Simulation summary

Calculations on Ge(BF4)2 (space group C2) with r2SCAN+rVV10 and r2SCAN (remark: signs depend on the cell's orientation) yield a piezoelectric stress coefficient (e14) of -0.20 C/m², a piezoelectric stress coefficient (e16) of 0.60 C/m², a piezoelectric stress coefficient (e21) of 0.34 C/m², a piezoelectric stress coefficient (e22) of 0.10 C/m², a piezoelectric stress coefficient (e23) of 0.38 C/m² and a piezoelectric stress coefficient (e25) of 0.00 C/m². With r2SCAN+rVV10, we obtain for the NiGe(111)/Al₃Sc(111) interface a spacing of 1.78 Å. Calculations on Hg₄Se₂SnTe₃ (space group No. 166) with WC (remark: doubtful) yield a density of states within about 0.2 eV of the Fermi level of 0.326 states/eV per atom. With DFT (r2SCAN), we obtain for ZrAsS (space group Immm) a states at the Fermi level per eV per atom of its element (Zr 4d) of 0.34, a states at the Fermi level per eV per atom of its element (As 4s) of 0.006, a states at the Fermi level per eV per atom of its element (As 4p) of 0.16 and a states at the Fermi level per eV per atom of its element (S 3p) of 0.067. Calculations on europium germanide (EuGe₃) (space group No. 194) with DFT (r2SCAN) yield a computed band gap of 0.00 eV. With DFT (r2SCAN), we obtain for yttrium tungsten boride (YW₃B₄) (space group No. 25) an electrons per atom (filled shells, Y 4d) of 2.2, a band centre from the Fermi level (filled shells, Y 4d) of -2.66 eV, an electrons per atom (filled shells, W 5d) of 4.9, a band centre from the Fermi level (filled shells, W 5d) of -3.72 eV, an electrons per atom (filled shells, B 2p) of 2.5 and a band centre from the Fermi level (filled shells, B 2p) of -5.20 eV. With r2SCAN+rVV10, we obtain for CDyFeRuSi (space group No. 38) (partner: Cu(001)) a work of adhesion to Cu(001) by r2SCAN+rVV10 of 3.58 J/m². With PET-MAD-S 1.6 (machine-learned potential), we obtain for calcium tin sulfide (CaSn₂S₃) (space group No. 164) (keeping the CaSn₂Se₃ lattice) (remark: without LO-TO splitting) a highest zone-center phonon frequency of 225 cm-1. Calculations on barium gold fluoride (BaAuF) (space group No. 63) with r2SCAN+rVV10 (remark: elastically unstable) yield an elastic constant (C11) of 68.1 GPa, an elastic constant (C12) of 33.6 GPa, an elastic constant (C13) of 31.4 GPa, an elastic constant (C22) of 47.2 GPa, an elastic constant (C23) of 47.3 GPa and an elastic constant (C33) of 85.5 GPa. With DFT (r2SCAN), we obtain for As₂MgO₆ (space group No. 162) a static dielectric constant of 9.9. With DFT (r2SCAN), we obtain for AuGaSe2 (space group P42/m) (+2% biaxial strain in the (110) plane, other dimensions held) a lowest optical phonon at the zone centre (negative if imaginary) of 43.46 cm⁻¹. Calculations on BST 50/50 (BaSrTi₂O₆) (space group No. 123) with DFT (r2SCAN) (remark: has imaginary modes; without LO-TO splitting) yield a highest zone-center phonon frequency of 721 cm-1. Calculations on P63/mmc PtSn(10-10) on F-43m ZnS(100) with r2SCAN+rVV10 (remark: this method failed a lab check: work of separation) yield a work of separation of 1.13 J/m². Experiment gives GeSb4Te7 (amorphous) an optical gap of 0.5 eV (film, optical transmission). Calculations on hexagonal GeSb4Te7 (space group P-3m1) with SCAN0 yield a computed band gap of 1.08 eV. Calculations on In2PbI4 (space group C2/m) with DFT (PBEsol) yield a formation energy of -0.64 eV/atom. Calculations on Ti₈CuAg₃ intermetallic (space group No. 123) with DFT (r2SCAN) yield an electrons per atom (filled shells, Ti 3d) of 2.9, a band centre from the Fermi level (filled shells, Ti 3d) of -1.39 eV, an electrons per atom (filled shells, Cu 3d) of 9.7, a band centre from the Fermi level (filled shells, Cu 3d) of -3.56 eV, an electrons per atom (filled shells, Ag 4d) of 9.7 and a band centre from the Fermi level (filled shells, Ag 4d) of -5.42 eV. Calculations on In_Ti in a-Sr₂₀Ti₂₀O₆₀ (at.%) with hybrid DFT (HSE06) (remark: this method missed its lab check; a learned potential made the glass) yield a standard deviation over sites of the vertical level above valence band (charge 0 to -1) of 0.47 eV and a standard deviation over sites of the vertical level above valence band (charge -3 to -2) of 0.14 eV. Calculations on CaMgP₄Si₂ (space group No. 82) with DFT (r2SCAN) yield a strongest infrared line of 509 cm-1, a strongest infrared line's intensity of 1279 km/mol, a total infrared intensity of 4609 km/mol and a highest polar longitudinal frequency of 541 cm-1. Calculations on Mn3NpO6F2 (space group C2/m) with r2SCAN+U yield a formation energy of -2.48 eV/atom. Calculations on hafnium molybdenum niobium nitride (HfMo₂NbN₄) (space group No. 25) with DFT (PBEsol) (remark: doubtful: the average over energy may be far from the value at the Fermi level itself, and can even change the other way) yield a density of states within about 0.2 eV of the Fermi level of 0.310 states/eV per atom. Calculations on HfTa₅Nb₄ intermetallic (space group No. 123) with DFT (r2SCAN) yield an interband ε2 (3 eV) of 16 and an interband ε2 (5 eV) of 20. Calculations on Fe₂Pd₉In intermetallic (space group No. 123) with DFT (r2SCAN) yield a formation energy of -0.26 eV/atom. With DFT (r2SCAN), we obtain for barium gallium oxide (Ba₅Ga₆O₁₄) (space group No. 36) a volume of 16.2 Å³/atom. Calculations on titanium tantalum niobium carbide (Ti₂TaNbC₃) (space group No. 11) (superlattice with a 2 + 2 repeat) with PET-OMAD-S (machine-learned potential) yield a shear modulus (Hill average) of 133.0 GPa, a Young's modulus (Hill average) of 331.5 GPa, a Poisson's ratio (Hill average) of 0.246, a longitudinal speed of sound in a polycrystal of 6.949 km/s, a transverse speed of sound in a polycrystal of 4.032 km/s and an elastic Debye temperature of 585.8 K. Calculations on a (011̄) slab of barium disulfate (BaS₂O₇) (space group No. 2) (outermost layer O, subsurface S and 2 O, from the bulk band edges) with hybrid DFT (HSE06) yield a surface electron affinity of 2.71 eV. With rev-vdW-DF2, we obtain for Sb_S (site 1 of 3) in Pb₅S₃Se₃Sn (space group No. 156) (1 out of 9) (remark: doubtful) a net spin moment of the cell of 0.001 μB and a largest spin moment on one atom of 0.000 μB. Calculations on CaF₆Ge (space group No. 149) with r2SCAN + spin-orbit coupling yield a valence spin splitting of 2 meV and a conduction spin splitting of 0.00 meV. With DFT (r2SCAN), we obtain for scandium digermanide (ScGe₂) (space group No. 63) a superconducting gap of 0.18 meV, a gap spread of 43 %, a London penetration depth of 43 nm, a coherence length of 580 nm, a Sommerfeld coefficient with phonon enhancement of 3.9 mJ/(K² mol of formula units) and a states of both spins at Fermi level of 0.37 per eV per atom. With DFT (r2SCAN), we obtain for Ba₃Ga₂ intermetallic (space group No. 15) an absorption of a small sphere in water (400 to 700 nm) of 23 μm²/μm³ and an absorption of a small sphere in water (700 to 1350 nm) of 6.3 μm²/μm³. With r2SCAN+rVV10, we obtain for the 193Ir nuclear gamma resonance (NGR) spectrum of barium strontium iridium germanide (BaSrIrGe) (space group No. 160) an isomer shift against Ir metal (Ir) of 0.81 mm/s. With DFT (r2SCAN), we obtain for Y₂RuRhAl intermetallic (space group No. 44) an elastic constant (C11) of 175 GPa, an elastic constant (C12) of 91.3 GPa, an elastic constant (C13) of 100 GPa, an elastic constant (C22) of 172 GPa, an elastic constant (C23) of 55.3 GPa and an elastic constant (C33) of 196 GPa. With DFT (r2SCAN), we obtain for Sr3Ga3TaSi2O14 (space group P321) (remark: signs depend on the cell's orientation) a piezoelectric strain coefficient (d11) of -4.3 pC/N and a piezoelectric strain coefficient (d14) of -0.9 pC/N.